{"compound": "anorpiment (arsenic(III) sulfide)", "method": "r2SCAN+D4", "conventional cell volume [Å³]": 499.4, "number of atoms in the cell": 20}
{"compound": "Cs4HfO4", "space_group": "P21/c", "method": "r2SCAN meta-GGA", "cell volume [Å³]": 953.3, "number of formula units Z": 4, "volume per atom [Å³]": 26.48}
{"compound": "HfTiO4", "space_group": "I-4m2", "method": "HSE06 hybrid DFT", "remark": "doubtful: two programs disagree under PBEsol", "cell volume V [Å³]": 150.7, "number of atoms in the cell": 12}
{"compound": "Sc4AsTe4", "space_group": "C2/m", "method": "HSE06 hybrid DFT", "cell volume (Z = 2) [Å³]": 472.3}
{"compound": "Ag", "space_group": "Fm-3m", "method": "SCC-DFTB (tight binding)", "cell volume V [Å³]": 77.06, "number of atoms in the cell": 4}
{"compound": "Al₉BaSr₂", "space_group": "R3̄m, rhombohedral", "method": "r2SCAN meta-GGA", "cell volume (hexagonal axes, 36 atoms) [Å³]": 811.8}
{"compound": "tungsten diboride (WB₂)", "space_group": "R3̄m, rhombohedral", "method": "SevenNet-l3i5 (machine-learned potential)", "volume of the unit cell (hexagonal axes, Z = 6) [Å³]": 167.1}
{"compound": "SiSn₃", "space_group": "P3m1, trigonal", "method": "PET-OMat-S (machine-learned potential)", "unit cell volume [Å³]": 129.2, "number of formula units Z": 1}